Simulation summary

r2SCAN predicts that Ti6AuGa5 (Immm) (remark: the magnetic order is undecided) has a M_tot of 0.00 μB per formula unit.

r²SCAN+U+rVV10 gives RuCrF8 (P-1, no. 2) a M_tot of 0.00 μB per formula unit.